We ran r²SCAN+D4 on AuOBr (C2/c) and found that its quadrupole resonance frequency of ⁷⁹Br is 270.9 MHz.